Crystal & Space group & Case & Method & Remark & Result & experiment \\
\hline
MgCoO(PO4) & P-1 & - & r²SCAN+U shifted to the HSE06 gap & - & computed absorption edge offset above E$_g$ 0.04 eV; threshold energy for direct absorption of 10 per micrometer 3.11 eV; direct optical absorption coefficient α at λ = 589 nm 0.00 per μm; theoretical maximum power conversion efficiency of a 0.5 μm thick solar cell from direct absorption 4.3 % & - \\
cubic HgF$_2$ & Fm$\bar{3}$m & - & vdW-DF3-opt2 & - & formation enthalpy -1.49 eV per atom & formation enthalpy -422.6 kJ/mol (fluorite (C1), 298.15 K) \\
CuGa2AsS2 & I-4m2 & Co on Cu's site & r²SCAN with HSE06 band edges & further charges may be stable & (+/0) charge transition level above the VBM 0.85 eV; (+/0) charge transition level below the CBM 0.31 eV & - \\
monoclinic Hf$_3$O$_3$N$_2$ & Cm & nitrogen vacancy, lattice site 2a (0.82 0 0.06), growth environment most favourable for its incorporation & r²SCAN with HSE06 band edges & further charges may be stable & midgap formation energy 1.81 eV & - \\
tetragonal Hg4SSeTe2 & I-4 & biaxially strained by +2.4% in the (100) plane, cell otherwise fixed & DFT-PBEsol & - & elastic strain energy 9.666 meV per atom; average in-plane stress (tensile positive) 2.174 GPa & - \\
rhombohedral Rb$_2$TaPo$_3$O$_{12}$ & R$\bar{3}$m & - & DFT (r2SCAN) & - & hyperbolic spectral bandwidth Δ(ħω) 0.00 eV; average imaginary part of the interband relative permittivity (800–2500 nm) 2.4 & - \\
Sc2H2IBr3 & P3m1 & - & rVV10 & - & cell volume per atom 20.7 Å³ per atom & - \\
monoclinic AlGa$_2$PO$_7$ & Cm & - & DFT (r2SCAN) & - & minimum optical phonon frequency ω$_{min}$ at the Γ point (imaginary modes negative) 75.53 cm^-1; mean electronic dielectric constant ε$_∞$ 3.056; isotropically averaged refractive index n(λ → ∞) 1.748 & - \\
Sc7AsS5 & Cmcm & - & DFT (r2SCAN) & - & Fermi-level DOS projected onto Sc 3d orbitals (per eV per Sc atom) 0.81; Fermi-level DOS projected onto As 4s orbitals (per eV per As atom) 0.006; Fermi-level DOS projected onto As 4p orbitals (per eV per As atom) 0.044; Fermi-level DOS projected onto S 3p orbitals (per eV per S atom) 0.052 & - \\
hexagonal TiBi(10$\bar{1}$1) surface & P6$_3$/mmc & top layer a half layer of Ti, then Bi & DFT (r2SCAN) & - & WF 4.23 eV & - \\
monoclinic InGa$_2$As$_3$ & Cc & antisite arsenic on the gallium sublattice, lattice site 4a (0.0 0.42 -0.0), growth environment most favourable for its incorporation & r²SCAN+rVV10 with HSE06 band edges & - & midgap formation energy 1.48 eV & - \\
Pa2VF11 & C2/c & - & DFT (r2SCAN) & - & cell volume per atom 15.8 Å³ per atom & - \\
In5GaAs3Bi3 & P3m1 & - & DFT-PBEsol & without LO-TO splitting & highest phonon wavenumber at q = 0 (without LO–TO splitting) 230 cm^-1 & - \\
Na3RhCl6 & P-31c, #163 & - & DFT (r2SCAN) & - & shortest Rh–Cl bond length 2.36 Å; shortest Na–Cl bond length 2.75 Å & - \\
BaPd8P2 & C2/m & - & DFT (r2SCAN) & - & plasma frequency 3.55 eV; root-mean-square Fermi velocity 4.85 ×10⁵ m/s; electrical resistivity times electron MFP 20.1 ×10⁻¹⁶ Ω m²; minimum plasma frequency 2.53 eV; maximum Drude plasma frequency 4.26 eV; best-axis ρλ 15.2 ×10⁻¹⁶ Ω m² & - \\
La2Ti2O7 & Cmc21 & - & DFT (r2SCAN) & - & spontaneous polarization 39.7 μC/cm2; upper limit of the energy barrier to polarisation reversal 16.4 meV per atom; upper limit on the depth of the polar energy well 16.4 meV per atom; intrinsic coercive field E$_c$ (upper bound) 8.0 MV/cm; total-energy difference E(nonpolar reference) − E(polar) 16.4 meV per atom & La2Ti2O7 (P21): spontaneous polarisation 5 μC/cm² \\